First-principles data

## FrRb2H3 [P-3m1]
GGA-PBEsol results
unit cell volume (6 atoms): 168.1 Å³
volume per atom: 28.02 Å³

## Ag3Rh [Pm-3m]
GGA-PBE results
unit cell volume: 67.70 Å³
number of atoms in the cell: 4

## La2CoIr4As3 [P-4m2]
r²SCAN results
unit cell volume (Z = 1): 182.8 Å³

## junitoite (CaZn2Si2O7·H2O)
r²SCAN+rVV10 results
unit cell volume: 663.6 Å³
number of atoms in the cell: 60